Compound  Symmetry  measured  Functional  Bulk modulus K [GPa]
Y2ScZrSb4  P2/m  -  r²SCAN+rVV10  76
BaMg(SeO4)2  R-3  -  r²SCAN  52
Sc2RuB2  Cmmm  -  r²SCAN  169
InVO4  P-1  InVO4 (CrVO4-type, Cmcm): bulk modulus 69 GPa  r²SCAN  93
Ca3AsP  P21/c  -  r²SCAN+rVV10  45
Nb3S4  Pmma  -  r²SCAN  113
CaIn4  Imma  -  r²SCAN  42
MgHgGe2P4  I-4  -  r²SCAN+rVV10  76
InMoO4  P-3m1  -  r²SCAN+U  39
Ti2NbNi3  Amm2  -  PET-OMat-S (machine-learned potential)  150
Ti2Rh5Ge  Pbam  -  r²SCAN  237
Sr2Ga3Sn  Fmmm  -  r²SCAN  46
Cs3MnO3  P-1  -  r²SCAN+U  30
SmFeCo  Imma  -  r²SCAN  99
V5CoSi2  P-4m2  -  r²SCAN  218
NbV2Al  Fm-3m  -  r²SCAN  144
In2Zr3Te6  C2/m  -  r²SCAN+rVV10  33
B6O  R-3m  bulk modulus 181 GPa  revPBE+D3  233
Hf4GaSe8  F-43m  -  PBEsol  59
TaPtCu  Ama2  -  r²SCAN  234
CuCrF8  I4/m  -  r²SCAN+D4  19
Ag4BiP10  R3m  -  r²SCAN  60
NbMnIrAl  F-43m  -  PBEsol  245
HfSnO4  I-4m2  -  r²SCAN  183